Simulation summary

orthorhombic Ba$_2$YGaTe$_5$ (Cmc2$_1$), p-type carriers by r2SCAN + SOC (remark: The undoped crystal's own electrons and holes change the coefficient by 10 μV/K or more up to 10¹⁸ per cm³ at 600 K and up to 10¹⁹ at 900 K, and the second set's often at heavier doping and lower temperature too. Those values, of which some even have their sign reversed, hang on the gap, and on giving electrons and holes the same relaxation time. r2SCAN usually makes a gap too narrow. HSE06 gives these bands a gap of 0.82 eV) -> thermopower at room temperature for a doping level of 1e+18 cm⁻³ 415 uV/K, thermopower at room temperature for a doping level of 1e+19 cm⁻³ 230 uV/K, thermopower at room temperature for a doping level of 1e+20 cm⁻³ 104 uV/K, thermopower at room temperature for a doping level of 1e+21 cm⁻³ 22 uV/K
tetragonal SrLaMgNbO$_6$ (I-4), p-type carriers by r2SCAN + SOC -> thermopower at room temperature for a doping level of 1e+18 cm⁻³ 717 uV/K, thermopower at room temperature for a doping level of 1e+19 cm⁻³ 519 uV/K, thermopower at room temperature for a doping level of 1e+20 cm⁻³ 326 uV/K, thermopower at room temperature for a doping level of 1e+21 cm⁻³ 160 uV/K
rock-salt germanium selenide, conduction electrons by r2SCAN + SOC (remark: The undoped crystal's own electrons and holes change the coefficient by 10 μV/K or more up to 10¹⁹ per cm³ at 300 K, up to 10¹⁹ at 600 K and up to 10²⁰ at 900 K, and the second set's often at heavier doping and lower temperature too. Those values, of which some even have their sign reversed, hang on the gap, and on giving electrons and holes the same relaxation time. r2SCAN usually makes a gap too narrow. HSE06 gives these bands a gap of 0.14 eV) -> thermopower at room temperature for a doping level of 1e+18 cm⁻³ -19 uV/K, thermopower at room temperature for a doping level of 1e+19 cm⁻³ -196 uV/K, thermopower at room temperature for a doping level of 1e+20 cm⁻³ -102 uV/K, thermopower at room temperature for a doping level of 1e+21 cm⁻³ -58 uV/K
monoclinic SrLaAlS$_4$ (P2$_1$/m), conduction electrons by HSE06 + SOC -> thermopower at room temperature for a doping level of 1e+18 cm⁻³ -420 uV/K, thermopower at room temperature for a doping level of 1e+19 cm⁻³ -228 uV/K, thermopower at room temperature for a doping level of 1e+20 cm⁻³ -84 uV/K
X2-scandium oxyorthosilicate, conduction electrons by HSE06 + SOC -> thermopower at room temperature for a doping level of 1e+18 cm⁻³ -681 uV/K, thermopower at room temperature for a doping level of 1e+19 cm⁻³ -482 uV/K, thermopower at room temperature for a doping level of 1e+20 cm⁻³ -284 uV/K, thermopower at room temperature for a doping level of 1e+21 cm⁻³ -90 uV/K
tetragonal Pt$_5$InP (P4/mmm), p-type carriers by HSE06 + SOC -> thermopower at room temperature for a doping level of 1e+18 cm⁻³ -1 uV/K, thermopower at room temperature for a doping level of 1e+19 cm⁻³ -1 uV/K, thermopower at room temperature for a doping level of 1e+20 cm⁻³ -1 uV/K, thermopower at room temperature for a doping level of 1e+21 cm⁻³ 3 uV/K
monoclinic K$_2$HfF$_6$ (potassium hexafluorohafnate) (C2/c), p-type carriers by HSE06 + SOC (remark: The holes are so heavy that they may hop rather than move in bands, which the calculation assumes) -> thermopower at room temperature for a doping level of 1e+18 cm⁻³ 797 uV/K, thermopower at room temperature for a doping level of 1e+19 cm⁻³ 598 uV/K, thermopower at room temperature for a doping level of 1e+20 cm⁻³ 400 uV/K, thermopower at room temperature for a doping level of 1e+21 cm⁻³ 200 uV/K
rhombohedral TlYS$_2$ (R-3m), p-type carriers by HSE06 + SOC -> thermopower at room temperature for a doping level of 1e+18 cm⁻³ 365 uV/K, thermopower at room temperature for a doping level of 1e+19 cm⁻³ 179 uV/K, thermopower at room temperature for a doping level of 1e+20 cm⁻³ 54 uV/K
monoclinic Bi$_2$Te$_2$O$_7$ (C2/m), p-type carriers by HSE06 + SOC -> thermopower at room temperature for a doping level of 1e+18 cm⁻³ 645 uV/K, thermopower at room temperature for a doping level of 1e+19 cm⁻³ 447 uV/K, thermopower at room temperature for a doping level of 1e+20 cm⁻³ 251 uV/K, thermopower at room temperature for a doping level of 1e+21 cm⁻³ 75 uV/K
LiGaSi$_2$O$_6$ clinopyroxene (C2/c), p-type carriers by r2SCAN + SOC -> thermopower at room temperature for a doping level of 1e+18 cm⁻³ 730 uV/K, thermopower at room temperature for a doping level of 1e+19 cm⁻³ 532 uV/K, thermopower at room temperature for a doping level of 1e+20 cm⁻³ 335 uV/K, thermopower at room temperature for a doping level of 1e+21 cm⁻³ 144 uV/K
hexagonal K$_5$AuP$_2$ (P6$_3$/mmc), conduction electrons by r2SCAN + SOC (remark: The undoped crystal's own electrons and holes change the coefficient by 10 μV/K or more up to 10¹⁸ per cm³ at 900 K, and the second set's often at heavier doping and lower temperature too. Those values hang on the gap, and on giving electrons and holes the same relaxation time. r2SCAN usually makes a gap too narrow. HSE06 gives these bands a gap of 1.23 eV) -> thermopower at room temperature for a doping level of 1e+18 cm⁻³ -354 uV/K, thermopower at room temperature for a doping level of 1e+19 cm⁻³ -168 uV/K
triclinic RbSb$_2$(PO$_4$)(SO$_4$)$_2$ (P-1), p-type carriers by r2SCAN + SOC -> thermopower at room temperature for a doping level of 1e+18 cm⁻³ 699 uV/K, thermopower at room temperature for a doping level of 1e+19 cm⁻³ 501 uV/K, thermopower at room temperature for a doping level of 1e+20 cm⁻³ 303 uV/K, thermopower at room temperature for a doping level of 1e+21 cm⁻³ 103 uV/K